DFT results

Q: What does AM05 give for monoclinic Na$_6$AsPS$_8$ (space group Pm)?
A: The theoretical band gap is 2.00 eV.

Q: What does r2SCAN give for tetragonal URu2Zn (space group P4/mmm)?
A: The absolute value of the nuclear quadrupole coupling constant of zinc is 0.675 MHz and the highest Zn NQR frequency is 0.203 MHz.

Q: What does r2SCAN+U give for the (101) surface of BaCo(SeO3)2 (space group Pnma) (ending in Ba over 2 O)?
A: The surface relaxation Δz of the outer Ba atoms (relative to the slab center, outward positive) is -0.53 Å.

Q: What does r2SCAN+rVV10 give for rhombohedral Ag$_6$SeCl$_{12}$ (space group R$\bar{3}$)?
A: The volume per atom is 23.1 Å3/atom.

Q: What does r2SCAN give for DyAg2In (space group Fm-3m)?
A: The pressure coefficient of the highest-frequency mode is 2.9 cm-1/GPa, the mode Grüneisen parameter of the highest-frequency phonon is 2.00, the lowest mode gamma of vibrations at 50 cm-1 or higher is 2.0 and the B is 87 GPa.

Task: estimate the r2SCAN+rVV10 result for a-Hf$_{0.72}$Si$_{0.19}$Zr$_{0.09}$O$_{0.8}$N$_{0.8}$ (remark: a learned potential made the glass; this method failed its lab check; its conductivities tend to be low).
Answer: Allen–Feldman κ at 600 K 0.910 W/mK

Task: estimate the r2SCAN result for ScNi4Ge2 (space group P42/mnm).
Answer: unscreened free-electron (Drude) plasma energy 3.29 eV, smallest principal Drude plasma energy ħω_p 2.88 eV, position of the lowest plasmon resonance 17.95 eV, Q$_{LSP}$ (−ε′/ε″) at 633 nm 0.37, absorptance averaged over the solar spectrum in the opaque limit 39 % and visible light transmission (VLT) through a 10 nm film 30 %

Q: What does r2SCAN+rVV10 give for rhombohedral Na$_2$AgRhBr$_6$ (sodium silver rhodium bromide) (space group R3)?
A: The E$_{form}$ is -0.98 eV/atom.

Task: estimate the r2SCAN+rVV10 result for cubic CaLa$_6$Se$_8$ (calcium lanthanum selenide) (space group Fm$\bar{3}$m).
Answer: stiffness matrix element C$_{11}$ 157 GPa, stiffness matrix element C$_{12}$ 19.2 GPa and stiffness matrix element C$_{44}$ 20.0 GPa

Q: What does r2SCAN+U+rVV10 give for HgVSbCl6 (space group P312)?
A: The Weiss temperature θ$_W$ is 26 K.

Task: estimate the PBEsol result for trigonal Cd$_4$HgZnSe$_6$ (cadmium mercury zinc selenide) (space group P3m1).
Answer: lowest optical phonon frequency at Γ (imaginary shown as negative) 18.14 cm^-1

Task: estimate the HSE06 result for triclinic C$_{11}$H$_{11}$Cl$_2$N$_3$O$_3$ (space group P$\bar{1}$).
Answer: theoretical band gap 3.52 eV

Q: What does mBJ give for BaSr2TeSe2 (space group Cc)?
A: The direction-averaged hole mass m$_h$ (harmonic mean) is 0.555 mₑ.

Task: estimate the HSE06 result for orthorhombic Hf$_2$ZrVN$_4$ (hafnium zirconium vanadium nitride) (space group Pmmm) (in the Hf$_2$ZrTiN$_4$ lattice).
Answer: net spin moment 0.29 μB/atom

Task: estimate the r2SCAN result for monoclinic Pd$_5$Si (palladium silicide) (space group C2/m).
Answer: absorption cross section per unit volume of a small sphere in water from 400 to 700 nm 18 μm²/μm³ and absorption cross section per unit volume of a small sphere in water from 700 to 1350 nm 4.0 μm²/μm³

Task: estimate the r2SCAN result for Ag2ZnGeSe3Te (space group Amm2).
Answer: volume per atom 26.4 Å3/atom